First-principles data

We ran DFT (PBEsol) on tetragonal BaSrRuO₄ in I4mm and found that its unit cell volume (14 atoms) is 201.9 Å³.
We ran r2SCAN meta-GGA on cubic ScCuSn in F-43m and found that its unit cell volume (Z = 4) is 238.0 Å³ and its volume per atom is 19.83 Å³.
When rock-salt AlP is calculated with r2SCAN meta-GGA, the unit cell volume is 129.0 Å³ and the number of atoms in the cell is 8.
When cubic Ba₂AlTaO₆ in Fm-3m is calculated with SG4, the unit cell volume (40 atoms) is 499.7 Å³.